DFT results

We ran r2SCAN+D3(BJ) on C$_{4}$H$_{10}$N$_{2}$O$_{4}$ (P2$_{1}$2$_{1}$2$_{1}$) and found that its hole eff. mass (directional harmonic avg.) is 4.114 m0.
We ran PBEsol on Ga$_{2}$Ag$_{2}$S$_{3}$Te (C2) and found that its calculated band-gap energy is 0.72 eV.
When Sn$_{3}$NbLa (P6$_{3}$/mmc) is calculated with r2SCAN, the electronic density of states N(E$_{F}$) with SO coupling is 0.33 per eV per atom.
When In3Ga (Pmmn) is calculated with r2SCAN, the CIE L* is 94, the a* value is 0.00, the CIELAB b* is -1 and the CIELAB chroma C* is 1.